DFT results

BaSr2ZnO4 [Cmcm]; hybrid DFT (HSE06); electronic permittivity 3.57; refractive index 1.89; birefringence 0.047; reflectance below the gap 0.095; electronic polarisability 14.7 Å³ per formula unit
PbTaS2 [P63/mmc], (10-10) surface, ending in Ta over Pb2S4; DFT (r2SCAN); surface energy 0.99 J/m2
AuRb₂F₆ [C2/m, #12]; DFT (r2SCAN); mean electron mass 5.20 m_e
C₆H₁₀Cl₆N₄Sn [P2₁/c, #14]; hybrid DFT (HSE06); theoretical least direct gap 3.89 eV; theoretical band gap with spin-orbit coupling 3.89 eV; theoretical least direct gap with spin-orbit coupling 3.89 eV
CsRuH2F8 [C2/m]; DFT (r2SCAN); electrons per atom (filled shells, Cs 5p) 6.0; band centre from the valence band top (filled shells, Cs 5p) -4.93 eV; electrons per atom (filled shells, Ru 4d) 5.2; band centre from the valence band top (filled shells, Ru 4d) -4.15 eV; electrons per atom (filled shells, H 1s) 0.2; band centre from the valence band top (filled shells, H 1s) -6.34 eV
Co2NiRh [I-4m2]; DFT (r2SCAN); net moment 1.41 μB/atom
GaLi₃Cs₂O₄ [Ibam, #72]; DFT (r2SCAN); electron Frohlich coupling 3.22; electron polaron binding 124 meV; electron polaron mass 0.90 m_e; mean longitudinal polar phonon 37 meV
Ag₃IrSc₄ [P4/mmm, #123]; DFT (r2SCAN); electrons per atom (filled shells, Sc 3d) 1.8; band centre from the Fermi level (filled shells, Sc 3d) -2.15 eV; electrons per atom (filled shells, Ir 5d) 8.2; band centre from the Fermi level (filled shells, Ir 5d) -3.13 eV; electrons per atom (filled shells, Ag 4d) 9.7; band centre from the Fermi level (filled shells, Ag 4d) -5.36 eV
MoTa₄Ti [C2/m, #12]; DFT (r2SCAN); energy of formation -0.04 eV/atom
Hf₄MgS₈ [C2/m, #12]; DFT (r2SCAN); reflectance (450 nm) 34 %; reflectance (550 nm) 20 %; reflectance (633 nm) 15 %; reflectance (650 nm) 14 %
PdMgLa [P-62m, #189]; DFT (r2SCAN); width of hyperbolic range 0.00 eV; mean interband ε2 from 800 to 2500 nm 40
NaLiTeF6 [P312]; WC (remark: doubtful: the cell and its end members may not have kept one structure); energy of mixing from Li2TeF6 and Na2TeF6 in the P312 structure 27.31 meV/atom
TmNd₂K₃Se₆ [C2/m, #12]; r²SCAN+rVV10 shifted to the HSE06 gap (remark: 4f levels left out); onset of direct absorption at 1 per μm 3.34 eV; theoretical onset above band gap 0.68 eV; onset of direct absorption at 10 per μm 3.46 eV; direct absorption at 589 nm 0.00 per μm; efficiency of an ideal solar cell 0.5 μm thick by direct absorption 1.7 %
Zn₂Cd₂MgO₅ [R3m, #160]; PET-MAD-S 1.6 (machine-learned potential); bulk modulus 121 GPa
tetradymite-type Sb₂Te₂Se, Se(3d) photoemission peak, reference: 2H-NbSe2, in space group 194; DFT (r2SCAN); binding energy from the valence band top 53.70 eV; binding energy shift 0.60 eV; initial state part of the shift 0.71 eV; screening part of the shift -0.10 eV
W₃NbTe₆Se₂ [Pmm2, #25]; r²SCAN+rVV10 (remark: metallic, and in good metals electrons carry most of the heat); bulk over shear modulus 1.39; longitudinal sound speed 3.09 km/s; transverse sound speed 1.87 km/s; mean sound speed 2.07 km/s; Debye temperature 211 K; minimum lattice thermal conductivity 0.45 W/(m K)
InMg₂SbO₆ [R3, #146]; DFT (r2SCAN); electron Frohlich coupling 1.38; electron polaron binding 104 meV; electron polaron mass 0.43 m_e; mean longitudinal polar phonon 74 meV
Al₅CuRh₄ [P-6m2, #187]; DFT (PBEsol); lowest optical phonon at the zone centre (negative if imaginary) 53.91 cm⁻¹; resistivity from phonons at 300 K (in the basal plane) 15.17 μΩ cm; resistivity from phonons at 300 K (along c) 10.08 μΩ cm; electron-phonon coupling constant λ 0.337; electrons' mean free path at 300 K 9.561 nm
Mn₃CrV₄ [P4/mmm, #123], substitutional W impurity at the Cr site, 1-in-4 replacement; DFT (r2SCAN); substitution energy 0.31 eV
BiAgCaTe₃ [P2₁/m, #11]; r²SCAN+rVV10; bulk over shear modulus 2.84; longitudinal sound speed 2.93 km/s; transverse sound speed 1.43 km/s; mean sound speed 1.61 km/s; Debye temperature 153 K; minimum lattice thermal conductivity 0.33 W/(m K)
CrInF₆ [R-3, #148]; r²SCAN+U; gap slope with pressure 90.4 meV/GPa; theoretical gap slope with log volume -2.34 eV; theoretical least direct gap slope with log volume -2.34 eV; log moment slope with log volume 0.00; hydrostatic bulk modulus 25.9 GPa
SnPtS [Pca2₁, #29]; HSE06+SOC; undoped Seebeck coefficient (600 K) -303 μV/K; undoped Seebeck coefficient (900 K) -176 μV/K
Ca₄SrO₅ [C2/m, #12], temperature: 300, carriers: electrons, doping: 19; DFT (r2SCAN); mobility of electrons at 300 K by AMSET along the second-best axis 53 cm²/(V s); share of polar phonons in the pure crystal's scattering of electrons at 300 K 98 %; rate at which polar phonons scatter electrons in the pure crystal at 300 K 56.3 per ps; mobility with 10¹⁹ electrons per cm³ at 300 K by AMSET 69 cm²/(V s); conductivity with 10¹⁹ electrons per cm³ at 300 K by AMSET 110 S/cm; peak power factor with electrons at 300 K by AMSET along the best axis 19.5 μW/(cm K²)
Mn₆CN₂ [P-31m, #162], pressure: 10 GPa; DFT (r2SCAN); density of states within about 0.2 eV of the Fermi level 0.488 states/eV per atom; spin polarisation near the Fermi level 4.37 %; largest spin moment on one atom 2.377 μB